AgVP2Se6 in P1 by r2SCAN+rVV10 → unit cell volume (10 atoms) 235.0 Å³, volume per atom 23.50 Å³
Pb3Zr2O7 in I4/mmm, no. 139 by PBEsol → unit cell volume 361.3 Å³, number of formula units Z 2